Computed values

When the Mg2Pr2O5/GaN interface is calculated with dielectric-dependent PBE0 (remark: a learned potential made the glass; 4f levels left out), the computed E_g of the dielectric is 5.161 eV.

When MgVI3Br (C2/m) is calculated with vdW-DF-cx (remark: doubtful: it includes the strain energy of another functional's geometry), the formation energy referenced to the P2/m phases of MgVI4 and MgVBr4 is 6.394 meV per atom.

We ran r²SCAN+rVV10 on FrHgPo (Immm, #71) and found that its avg. Bader vol. (Fr) is 44.0 Å³, its avg. Bader vol. (Hg) is 33.9 Å³ and its avg. Bader vol. (Po) is 53.1 Å³.

We ran r²SCAN+D3(BJ) on MoSSe (P3m1, #156) and found that its E_f is -0.89 eV atom⁻¹.

We ran r²SCAN+SOC on MgLu2Ag (Fm-3m, #225) and found that its mean density of states in a window of roughly ±0.2 eV centred on E_F is 0.700 states/eV per atom and its average electron speed at the Fermi level is 4.735 10⁵ m/s.

When Zn2Ga10Sn (Fmmm, #69) is calculated with DFT-r2SCAN, the unscreened Drude plasma frequency ħω_p is 7.80 eV, the minimum Drude plasma frequency over polarization directions is 7.10 eV, the position of the lowest plasmon resonance is 13.58 eV, the Q_LSP (−ε′/ε″) at 633 nm is 2.3, the opaque-surface solar absorptance α_sol is 10 % and the luminous transmittance of a 10 nm thick film is 9 %.

We ran DFT-HSE06 on WSi2(110)/Si(111) interface with interstitial O (1.95×10¹⁴ per cm²) (remark: another sort of site lies lower; an idealized interface; the same calculation in r2SCAN failed its lab check) and found that its ΔΦ_Bn (doped − undoped) is -0.26 eV.

We ran DFT-HSE06 on an interstitial Au atom (Au_i) in a-Si–O (33.3 at.% Si and 66.7 at.% O) (remark: this method missed its lab check; a learned potential made the glass; HSE06 spreads holes too much in silica; often inside a band) and found that its 1σ site-to-site variation in the vertical trap level above E_V, charge state change +1 to +2 is 0.07 eV.

We ran r²SCAN + SOC on holes in Bi2OSe2 (Cmc2_1, #36) (remark: The undoped crystal's own electrons and holes change the coefficient by 10 μV/K or more up to 10¹⁸ per cm³ at 600 K and up to 10¹⁹ at 900 K, and the second set's often at heavier doping and lower temperature too. Those values, of which some even have their sign reversed, hang on the gap, and on giving electrons and holes the same relaxation time. r2SCAN usually makes a gap too narrow. HSE06 gives these bands a gap of 0.79 eV) and found that its Seebeck coefficient at 900 K and a carrier concentration of 1e+18 cm⁻³ is -15 μV/K, its Seebeck coefficient at 900 K and a carrier concentration of 1e+19 cm⁻³ is 421 μV/K, its Seebeck coefficient at 900 K and a carrier concentration of 1e+20 cm⁻³ is 281 μV/K and its Seebeck coefficient at 900 K and a carrier concentration of 1e+21 cm⁻³ is 130 μV/K.

When La6Ru2Ge (C2/c, #15) is calculated with DFT-r2SCAN, the shortest La–Ru bond length is 2.70 Å and the shortest La–Ge bond length is 3.09 Å.

When Cu3O2(O2) (P-1, #2) is calculated with r²SCAN+U+rVV10, the ρ_calc is 6.08 g/cm³.

We ran DFT-r2SCAN on CaMgP2O7 (P-1, #2) (at 600 K) and found that its size of cubic forces relative to harmonic forces in per cent for classical thermal motion is 18, its 100 × τ_4ph⁻¹/τ_total⁻¹ for heat-carrying modes is 22 and its 100 × κ_C/(κ_P + κ_C) is 49.

When Pr3NbO7 (Cmcm) is calculated with DFT-HSE06, the clamped-ion dielectric permittivity ε(∞) is 4.37, the index of refraction is 2.09, the refractive index anisotropy (Δn) is 0.017, the normal-incidence reflectance below the band gap is 0.124 and the high-frequency polarizability α_∞ is 20.4 Å³ per formula unit.

We ran DFT-r2SCAN on LaAu3In (Cmcm, #63) and found that its plasma frequency is 4.68 eV, its root mean square (RMS) electron velocity on the Fermi surface is 6.38 ×10⁵ m/s, its electrical resistivity times electron MFP is 15.3 ×10⁻¹⁶ Ω m², its minimum plasma frequency is 4.36 eV, its maximum plasma energy ħω_p is 5.21 eV and its product of resistivity and electron mean free path along the most favourable axis is 12.2 ×10⁻¹⁶ Ω m².

When Fm-3m VN(100) on Fm-3m ScN(100) is calculated with r²SCAN+rVV10, the smallest cross-interface atomic separation is 2.30 Å and the interface dipole is 0.445 eV.

When a Cl substitutional on O (ClO) in monoclinic La2SiO5 (site 4e at 0.11 0.13 0.95, in the growth that favours it most) is calculated with r²SCAN with HSE06 band edges, the defect formation energy of the +1 charge state for E_F at the valence band edge is -2.07 eV.